With PBEsol, we obtain for orthorhombic TiIrPtFe [Pmmm] a lowest Γ-point phonon frequency excluding acoustic modes (imaginary reported as negative) of 108.7 cm⁻¹.